Computed values

[a calculation of the electrons' pair interaction (RPA screening on LDA's bands)] Th2ReTc2Al (Cmcm): screened Coulomb repulsion μ = 0.35